Computed values

Within DFT (r2SCAN), CaFeRhC2 (I-4m2) is found to have a states at the Fermi level per eV per atom of its element (Ca 3d) of 0.14, a states at the Fermi level per eV per atom of its element (Fe 3d) of 0.60, a states at the Fermi level per eV per atom of its element (Rh 4d) of 0.20 and a states at the Fermi level per eV per atom of its element (C 2p) of 0.18.

LaPtCuAl<sub>5</sub> (No. 44) was studied in DFT (r2SCAN), where its states at the Fermi level per eV per atom of its element (La 5d) equals 0.55, its states at the Fermi level per eV per atom of its element (La 4f) equals 0.11, its states at the Fermi level per eV per atom of its element (Pt 5d) equals 0.14, its states at the Fermi level per eV per atom of its element (Cu 3d) equals 0.092 and its states at the Fermi level per eV per atom of its element (Al 3p) equals 0.24.

Rb<sub>2</sub>Cd<sub>3</sub>ZnF<sub>12</sub> (No. 166) was studied in DFT (r2SCAN), where its states at the Fermi level per eV per atom of its element (Cd 4d) equals 0.21, its states at the Fermi level per eV per atom of its element (Zn 3d) equals 0.50 and its states at the Fermi level per eV per atom of its element (F 2p) equals 0.27.

SrCa<sub>2</sub>Ag<sub>2</sub>Al<sub>7</sub> (No. 166) was studied in DFT (r2SCAN), where its states at the Fermi level per eV per atom of its element (Sr 4d) equals 0.41, its states at the Fermi level per eV per atom of its element (Ca 3d) equals 0.44, its states at the Fermi level per eV per atom of its element (Ag 4d) equals 0.045 and its states at the Fermi level per eV per atom of its element (Al 3p) equals 0.34.

Within DFT (r2SCAN), NaBa<sub>2</sub>Ag<sub>2</sub> (No. 127) is found to have a states at the Fermi level per eV per atom of its element (Ba 5d) of 0.91 and a states at the Fermi level per eV per atom of its element (Ag 4d) of 0.021.

Within DFT (r2SCAN), Y<sub>5</sub>Rh<sub>2</sub>In<sub>4</sub> (No. 55) is found to have a states at the Fermi level per eV per atom of its element (Y 4d) of 0.59, a states at the Fermi level per eV per atom of its element (Rh 4d) of 0.27, a states at the Fermi level per eV per atom of its element (In 5s) of 0.030 and a states at the Fermi level per eV per atom of its element (In 5p) of 0.42.

Sr<sub>2</sub>Au<sub>3</sub>Al<sub>6</sub> (No. 189) was studied in DFT (r2SCAN), where its states at the Fermi level per eV per atom of its element (Sr 4d) equals 0.34, its states at the Fermi level per eV per atom of its element (Au 5d) equals 0.071 and its states at the Fermi level per eV per atom of its element (Al 3p) equals 0.37.

Within DFT (r2SCAN), HfZrC<sub>2</sub> (No. 123) is found to have a states at the Fermi level per eV per atom of its element (Hf 5d) of 0.075, a states at the Fermi level per eV per atom of its element (Zr 4d) of 0.080 and a states at the Fermi level per eV per atom of its element (C 2p) of 0.16.

Within DFT (r2SCAN), Sr3Ir2Ga9 (Immm) is found to have a states at the Fermi level per eV per atom of its element (Sr 4d) of 0.27, a states at the Fermi level per eV per atom of its element (Ir 5d) of 0.40, a states at the Fermi level per eV per atom of its element (Ga 4s) of 0.033 and a states at the Fermi level per eV per atom of its element (Ga 4p) of 0.23.

Within DFT (r2SCAN), Zr<sub>2</sub>CuZn<sub>16</sub> (No. 160) is found to have a states at the Fermi level per eV per atom of its element (Zr 4d) of 0.89, a states at the Fermi level per eV per atom of its element (Cu 3d) of 0.049 and a states at the Fermi level per eV per atom of its element (Zn 3d) of 0.005.

Within DFT (r2SCAN), Ca<sub>2</sub>Ni<sub>3</sub>Ge (No. 166) is found to have a states at the Fermi level per eV per atom of its element (Ca 3d) of 0.34, a states at the Fermi level per eV per atom of its element (Ni 3d) of 0.50, a states at the Fermi level per eV per atom of its element (Ge 4s) of 0.076 and a states at the Fermi level per eV per atom of its element (Ge 4p) of 0.31.

Ba4RhAgZn2 (P-6m2) was studied in r²SCAN+rVV10, where its states at the Fermi level per eV per atom of its element (Ba 5d) equals 0.84, its states at the Fermi level per eV per atom of its element (Rh 4d) equals 0.47, its states at the Fermi level per eV per atom of its element (Ag 4d) equals 0.029 and its states at the Fermi level per eV per atom of its element (Zn 3d) equals 0.006.

LaRh<sub>2</sub>Al<sub>3</sub> (No. 63) was studied in DFT (r2SCAN), where its states at the Fermi level per eV per atom of its element (La 5d) equals 0.74, its states at the Fermi level per eV per atom of its element (La 4f) equals 0.078, its states at the Fermi level per eV per atom of its element (Rh 4d) equals 0.36 and its states at the Fermi level per eV per atom of its element (Al 3p) equals 0.31.

TiVMoAl (No. 216) was studied in DFT (r2SCAN), where its states at the Fermi level per eV per atom of its element (Ti 3d) equals 0.70, its states at the Fermi level per eV per atom of its element (V 3d) equals 0.37, its states at the Fermi level per eV per atom of its element (Mo 4d) equals 0.22 and its states at the Fermi level per eV per atom of its element (Al 3p) equals 0.063.

Within DFT (r2SCAN), MnFeSi<sub>4</sub> (No. 123) is found to have a states at the Fermi level per eV per atom of its element (Mn 3d) of 1.14, a states at the Fermi level per eV per atom of its element (Fe 3d) of 0.42 and a states at the Fermi level per eV per atom of its element (Si 3p) of 0.097.

Within DFT (r2SCAN), Pd<sub>12</sub>AgSn<sub>3</sub> (No. 123) is found to have a states at the Fermi level per eV per atom of its element (Pd 4d) of 0.69, a states at the Fermi level per eV per atom of its element (Ag 4d) of 0.20, a states at the Fermi level per eV per atom of its element (Sn 5s) of 0.14 and a states at the Fermi level per eV per atom of its element (Sn 5p) of 0.23.

Within DFT (r2SCAN), Ti<sub>3</sub>RhGa<sub>2</sub> (No. 123) is found to have a states at the Fermi level per eV per atom of its element (Ti 3d) of 1.03, a states at the Fermi level per eV per atom of its element (Rh 4d) of 0.35, a states at the Fermi level per eV per atom of its element (Ga 4s) of 0.027 and a states at the Fermi level per eV per atom of its element (Ga 4p) of 0.13.

EuYbHg<sub>2</sub>Bi<sub>4</sub> (No. 107) was studied in r²SCAN+rVV10, where its states at the Fermi level per eV per atom of its element (Bi 6p) equals 0.42.

Within DFT (r2SCAN), Ho<sub>2</sub>InGe<sub>2</sub> (No. 127) is found to have a states at the Fermi level per eV per atom of its element (Ho 5d) of 0.52, a states at the Fermi level per eV per atom of its element (In 5s) of 0.25, a states at the Fermi level per eV per atom of its element (In 5p) of 0.22, a states at the Fermi level per eV per atom of its element (Ge 4s) of 0.069 and a states at the Fermi level per eV per atom of its element (Ge 4p) of 0.21.

Zr4PtCu3 (Pmm2) was studied in DFT (r2SCAN), where its states at the Fermi level per eV per atom of its element (Zr 4d) equals 1.02, its states at the Fermi level per eV per atom of its element (Pt 5d) equals 0.17 and its states at the Fermi level per eV per atom of its element (Cu 3d) equals 0.12.

CaScMg6 (P-6m2) was studied in DFT (r2SCAN), where its states at the Fermi level per eV per atom of its element (Ca 3d) equals 1.06 and its states at the Fermi level per eV per atom of its element (Sc 3d) equals 2.09.

NpAsSe (P21/m) was studied in DFT (r2SCAN), where its states at the Fermi level per eV per atom of its element (Np 6d) equals 0.018, its states at the Fermi level per eV per atom of its element (Np 5f) equals 0.10, its states at the Fermi level per eV per atom of its element (As 4s) equals 0.004, its states at the Fermi level per eV per atom of its element (As 4p) equals 0.021 and its states at the Fermi level per eV per atom of its element (Se 4p) equals 0.023.

Within DFT (r2SCAN), Mn3GaN (Pm-3m) is found to have a states at the Fermi level per eV per atom of its element (Mn 3d) of 0.64, a states at the Fermi level per eV per atom of its element (Ga 4s) of 0.044, a states at the Fermi level per eV per atom of its element (Ga 4p) of 0.38 and a states at the Fermi level per eV per atom of its element (N 2p) of 0.087.

SrCoRhAs2 (I-4m2) was studied in DFT (r2SCAN), where its states at the Fermi level per eV per atom of its element (Sr 4d) equals 0.34, its states at the Fermi level per eV per atom of its element (Co 3d) equals 0.57, its states at the Fermi level per eV per atom of its element (Rh 4d) equals 0.43, its states at the Fermi level per eV per atom of its element (As 4s) equals 0.020 and its states at the Fermi level per eV per atom of its element (As 4p) equals 0.29.

YMgRh<sub>4</sub>Ga<sub>2</sub> (No. 123) was studied in DFT (r2SCAN), where its states at the Fermi level per eV per atom of its element (Y 4d) equals 0.17, its states at the Fermi level per eV per atom of its element (Rh 4d) equals 0.30, its states at the Fermi level per eV per atom of its element (Ga 4s) equals 0.042 and its states at the Fermi level per eV per atom of its element (Ga 4p) equals 0.20.

Sc<sub>2</sub>MnInC (No. 123) was studied in DFT (r2SCAN), where its states at the Fermi level per eV per atom of its element (Sc 3d) equals 0.46, its states at the Fermi level per eV per atom of its element (Mn 3d) equals 0.34, its states at the Fermi level per eV per atom of its element (In 5s) equals 0.009, its states at the Fermi level per eV per atom of its element (In 5p) equals 0.30 and its states at the Fermi level per eV per atom of its element (C 2p) equals 0.044.

TaNbW (No. 63) was studied in DFT (r2SCAN), where its states at the Fermi level per eV per atom of its element (Ta 5d) equals 0.78, its states at the Fermi level per eV per atom of its element (Nb 4d) equals 0.77 and its states at the Fermi level per eV per atom of its element (W 5d) equals 0.88.

Within r²SCAN+rVV10, AgNb<sub>2</sub>Se<sub>2</sub>S<sub>4</sub> (No. 12) is found to have a states at the Fermi level per eV per atom of its element (Ag 4d) of 0.58, a states at the Fermi level per eV per atom of its element (Nb 4d) of 0.57, a states at the Fermi level per eV per atom of its element (Se 4p) of 0.97 and a states at the Fermi level per eV per atom of its element (S 3p) of 0.36.

Zr<sub>2</sub>PdN (No. 63) was studied in DFT (r2SCAN), where its states at the Fermi level per eV per atom of its element (Zr 4d) equals 1.10, its states at the Fermi level per eV per atom of its element (Pd 4d) equals 0.30 and its states at the Fermi level per eV per atom of its element (N 2p) equals 0.14.

ZnNi12B5 (No. 71) was studied in DFT (r2SCAN), where its states at the Fermi level per eV per atom of its element (Ni 3d) equals 0.51, its states at the Fermi level per eV per atom of its element (Zn 3d) equals 0.010 and its states at the Fermi level per eV per atom of its element (B 2p) equals 0.19.

Zn<sub>2</sub>Ga<sub>5</sub>Al<sub>2</sub> (No. 2) was studied in DFT (r2SCAN), where its states at the Fermi level per eV per atom of its element (Zn 3d) equals 0.012, its states at the Fermi level per eV per atom of its element (Ga 4s) equals 0.11, its states at the Fermi level per eV per atom of its element (Ga 4p) equals 0.28 and its states at the Fermi level per eV per atom of its element (Al 3p) equals 0.22.

Within DFT (r2SCAN), W<sub>3</sub>MnB<sub>4</sub> (No. 25) is found to have a states at the Fermi level per eV per atom of its element (W 5d) of 0.45, a states at the Fermi level per eV per atom of its element (Mn 3d) of 0.65 and a states at the Fermi level per eV per atom of its element (B 2p) of 0.078.